First-principles data

compound & symmetry & functional & lowest optical phonon at the zone centre (negative if imaginary) [cm⁻¹] \\
\hline
orthorhombic TaNb$_2$MoCo$_2$ & #42 & SevenNet-l3i5 (machine-learned potential) & 75.26 \\